First-principles data

SrMg2Bi2 (No. 164) by r2SCAN meta-GGA → magnetic moment per atom 0.00 μB per atom